Computed values

Formula, Space group, Theory, Remark, Result
NbOsP, #216, HSE06, -, unit cell volume 199.4 Å³; number of atoms in the cell 12
Heusler Co2MnTi, #225, r²SCAN, doubtful, unit cell volume (Z = 4) 200.6 Å³
CaS4Y2, #62, r²SCAN, -, unit cell volume (Z = 4) 665.3 Å³
AgAsCl6K, #5, PET-MAD-S 1.6 (machine-learned potential), -, unit cell volume (18 atoms) 523.6 Å³
IrScY, #62, MACE-MPA-0 (machine-learned potential), doubtful: it relaxed to a cell whose proportions differ from the given one's by over 8%, unit cell volume 265.9 Å³; number of formula units Z 4; volume per atom 22.16 Å³
AgLu3Se7Si, #173, r2SCAN+rVV10, -, unit cell volume 536.6 Å³; number of formula units Z 2
Ta5W, #65, r²SCAN, -, unit cell volume 211.6 Å³; number of atoms in the cell 12
Ge3S3Se2Te, #156, rev-vdW-DF2, -, unit cell volume (9 atoms) 198.2 Å³
CsLiTl2Cl8, R32, r2SCAN+rVV10, -, unit cell volume (hexagonal axes) 1034 Å³; number of atoms in the cell 36
HfSe4V, #65, PET-OMat-S (machine-learned potential), -, unit cell volume (Z = 2) 285.8 Å³; volume per atom 23.82 Å³
Ba3Bi4Sc2, #12, PET-MAD-S 1.6+D3(BJ) (machine-learned potential), -, unit cell volume 701.1 Å³; number of formula units Z 2
rutile-type O2Si, -, PET-OMat-S (machine-learned potential), -, unit cell volume (6 atoms) 48.30 Å³; volume per atom 8.050 Å³
Cu2Ir2O5S, #8, r²SCAN, -, unit cell volume 250.6 Å³; number of atoms in the cell 20
GeRuSi, #129, PET-MAD-S 1.6 (machine-learned potential), -, unit cell volume 90.76 Å³; number of formula units Z 2
Ir3Tc, #194, r²SCAN, -, unit cell volume 113.0 Å³; number of atoms in the cell 8
Al2C2NbZr3, #187, r²SCAN, -, unit cell volume (Z = 2) 265.2 Å³
GeLuV, #139, r²SCAN, -, unit cell volume 230.5 Å³; number of formula units Z 4; volume per atom 19.21 Å³
TaNb2N3, Immm, MACE-MPA-0 (machine-learned potential), -, unit cell volume (12 atoms) 134.3 Å³
As2Ca2Sr, #164, PBEsol, -, unit cell volume 148.3 Å³; number of atoms in the cell 5
Ga2GePbS6, #43, r2SCAN+rVV10, -, unit cell volume (160 atoms) 3776 Å³
RhCo4, R-3m, HSE06, -, unit cell volume (hexagonal axes) 183.6 Å³; number of atoms in the cell 15
CoMnRhTi3, #139, HSE06, doubtful, unit cell volume 328.6 Å³; number of formula units Z 4
Ti2GeO2, I-4m2, LDA, -, unit cell volume 152.9 Å³; number of formula units Z 2; volume per atom 15.29 Å³
MoNTa, #129, PBEsol, -, unit cell volume (Z = 2) 72.99 Å³